r2SCAN meta-GGA gives Ga2GeS (I-42d) a total magnetic moment per formula unit of 0.00 μB.

r²SCAN+rVV10 gives NaWO₃F (P2₁) a magnetic moment of 0.00 μB per formula unit.

DFT (PBEsol) gives Ni₃Pd (R3̄m) a magnetic moment of 2.29 μB/formula unit.

r2SCAN meta-GGA predicts that YNp₂O₆ (P3̄m1) has a total spin moment of 5.00 μB/formula unit.

r²SCAN+rVV10 gives RbTl₂BSe₃ (P1̄) a magnetic moment of 0.00 μB/formula unit.

optB86b-vdW gives InGaS2 (I4/mcm) a magnetic moment of 0.00 μB per formula unit.

DFT (PBEsol) gives LaCeCoNiN (Imma) (remark: another spin order may be lower) a net magnetic moment of 0.79 μB per formula unit.

r²SCAN+rVV10 gives ilmenite-type MnNiO₃ a net magnetic moment of 1.0 μB per formula unit.

BLYP predicts that Pb₂Bi₂Fe₂ZrTiO₁₂ (C2) (remark: not the ground state) has a net moment of 10.0 μB/formula unit.

r2SCAN meta-GGA predicts that Co₂Pd₃ (I4/mmm) has a total magnetic moment of 5.2 μB/formula unit.

r2SCAN meta-GGA predicts that Sc15Zr21B4C36 (P4mm) has a net moment of 0.00 μB/formula unit.

r2SCAN meta-GGA gives TiCo₂Pd (P4/mmm) a total magnetic moment per formula unit of 1.81 μB.

r²SCAN+rVV10 predicts that AgIn3Sb2Te2 (P-4m2) has a magnetic moment per formula unit of 0.00 μB.

DFT (PBEsol) gives Sc₂Mn₂Al (Immm) a total spin moment of 0.34 μB per formula unit.

r2SCAN meta-GGA predicts that Er2PtAu (Pmc21) (remark: 4f moments left out) has a magnetic moment of 0.00 μB per formula unit.

r2SCAN meta-GGA gives ThMg₂Si₂ (P3̄m1) a total magnetic moment of 0.00 μB per formula unit.